Crystal, Symmetry, Case, Method, Remark, Result, experimental value
tetragonal HfPt2Au, I4/mmm, ε_biax = -0.5% in the (001) plane, DFT-HSE06, -, "density of states within about 0.2 eV of the Fermi level 0.239 states/eV per atom; mean Fermi velocity 8.204 10⁵ m/s; energy relative to the unstrained cell 0.674 meV/atom; mean in-plane stress, positive in tension -1.432 GPa", -
orthorhombic Ca4MgSi2N6, Fddd, Li_Mg center, DFT-HSE06, further charges may be stable, transition level above valence band (0/-1) 0.43 eV; transition level below conduction band (0/-1) 3.22 eV, -
monoclinic Y4SiTeSe2, P2/m, -, DFT-HSE06, -, calculated band gap 0.00 eV, -
SrHg(110)/HgCdTe2(100) [zincblende (110)] interface, -, -, r2SCAN+rVV10, this method failed a lab check: work of separation, work of separation 1.31 J/m², -
tetragonal Ba2Pt3AgBi4, P-4m2, -, r2SCAN+rVV10, -, absorption of a small sphere in water (400 to 700 nm) 20 μm²/μm³; absorption of a small sphere in water (700 to 1350 nm) 7.6 μm²/μm³, -
trigonal SrPa2Se6, P-31m, -, r2SCAN+rVV10 shifted to the HSE06 gap, -, refractive index at 589 nm (across c) 2.99; refractive index at 589 nm (along c) 2.65, -
trigonal In3Sb2, P-3m1, -, r2SCAN+rVV10, -, field gradient Vzz (Sb) -5.27 ×10²¹ V/m²; field gradient's asymmetry (Sb) 0.00; quadrupole coupling size (Sb) 69.1 MHz; highest NQR line (Sb) 20.7 MHz, -
Sn on AlGaSb2(110), -, -, r2SCAN with HSE06 band edges, this method failed a lab check: a barrier's change between two contacts on one III–V crystal; this method failed a lab check: a barrier's change between two nitrides or other such compounds on Si or Ge, electron barrier 0.46 eV; hole barrier 0.39 eV, -
triclinic C7H12Cl3NO4S, P-1, -, r2SCAN+rVV10, -, energy above hull 217 meV/atom; cohesive energy 4.23 eV/atom; density 1.69 g/cm³, -
monoclinic Ba4NTe, C2/c, -, DFT-HSE06, -, calculated band gap 0.00 eV, -
monoclinic Np(OH)2Cl, P21/m, -, DFT-r2SCAN, -, electron mass (along b) 33 m_e; electron mass (normal to the bc plane) 36 m_e, -
orthorhombic KAuPaTe3, Cmcm, -, r2SCAN+rVV10, -, energy above hull 0.0 meV/atom; cohesive energy 4.14 eV/atom; density 7.26 g/cm³; formation energy with spin-orbit coupling -0.949 eV/atom, -
Cs2TcCl4F2, C2/m, -, r2SCAN+rVV10 shifted to the HSE06 gap, -, onset of direct absorption at 1 per μm 3.41 eV; calculated onset above band gap 0.09 eV; onset of direct absorption at 10 per μm 3.71 eV; direct absorption at 589 nm 0.00 per μm; efficiency of an ideal solar cell 0.5 μm thick by direct absorption 0.9 %, -
Ca2RuAgN, P4/mmm, -, DFT-r2SCAN, -, shear modulus 43.9 GPa; Young's modulus 112 GPa; Poisson ratio 0.28; density 5.25 g/cm³; hydrostatic bulk modulus 71.4 GPa; universal anisotropy index 2.6, -
tetragonal NaFeInF6, P42nm, -, r2SCAN+U, -, Curie Weiss temperature -1.3 K, -
rhombohedral Sc2In2TeSe3, R3m, -, MACE-MPA-0 (machine-learned potential), -, bulk modulus 30 GPa, -
Al2.5Ni1.5C3, R-3m, random alloy, DFT-r2SCAN, -, mixing energy 170.3 meV/atom; interaction parameter 1.272 eV per shared site; density 4.15 g/cm³; volume above Vegard's law 1.5 %, -
Pa-3 PtAs2(100) on P63cm YInO3(10-10), -, -, r2SCAN+rVV10 with HSE06 band edges, -, valence offset (film less substrate) 2.41 eV, -
Ba2NpRuO6, Fm-3m, -, r2SCAN+U, -, interband ε2 (3 eV) 0.72; interband ε2 (5 eV) 4.5, -
corundum vanadium sesquioxide, -, ε_biax = +2% in the (11-20) plane, PBEsol+SOC, -, magnetic moment 0.44 μB/atom, -
Ti3Au2Ga, P4/mmm, -, DFT-r2SCAN, -, "sizes of spin moments (with spin-orbit coupling, Ti) 0.75 μB; net spin moment (with spin-orbit coupling) 0.74 μB per formula unit", -
NbCuAl, I4mm, -, DFT-r2SCAN, -, interband ε2 (3 eV) 23; interband ε2 (5 eV) 11, -
hexagonal lanthanum oxide, P-3m1, -, DFT-HSE06, -, calculated smallest direct gap 5.447 eV, "La2O3 (C-form, Ia-3): optical gap = 5.6 eV (film, onset of strong absorption, UV absorption edge)"
tetragonal Mg9GaSn2, P4/mmm, -, DFT-r2SCAN, -, calculated band gap 0.00 eV, -
rhombohedral Ga4AlPSb4, R3m, "Zn_Ga center (site 3 of 4), sublattice concentration 1/12", DFT-PBEsol, doubtful: it relaxed to a cell whose proportions differ from the given one's by over 8%, density of states within about 0.4 eV of the Fermi level 0.143 states/eV per atom, -
monoclinic C4H5N5O2, P21/c, -, r2SCAN+rVV10 shifted to the HSE06 gap, -, refractive index at long wavelengths 1.73; electronic permittivity 2.99; refractive index at 589 nm 1.76; birefringence at long wavelengths 0.360; birefringence at 589 nm 0.393; Abbe number 30, -
monoclinic Tl5ICl4, C2/m, -, r2SCAN + spin-orbit coupling, -, r2SCAN gap with the coupling 2.24 eV, -
CaMo2O5(SeO3)2, P-1, -, r2SCAN+rVV10, -, elastic constant (C45) -2.9 GPa; elastic constant (C46) -0.9 GPa; elastic constant (C56) 12.2 GPa, -
SrF2(110)/IrP3(110) interface, -, -, r2SCAN+rVV10, -, work of separation 0.734 J/m²; shortest distance across 2.22 Å; interface dipole -1.71 eV, -
hexagonal CuRhO2, P63/mmc, -, DFT-r2SCAN, -, energy above hull 0.0 meV/atom; cohesive energy 4.55 eV/atom; density 7.04 g/cm³, -
orthorhombic Ca5In2As6, Pbam, -, r2SCAN+rVV10, -, hole mass (along c) 0.20 m_e; hole mass (along b) 1.1 m_e; hole mass (along a) 11 m_e, -
orthorhombic PbICl (lead chloride iodide), Pnma, -, r2SCAN+rVV10, -, nearest neighbours (Pb–Cl) 2.90 Å; nearest neighbours (Pb–I) 3.36 Å, -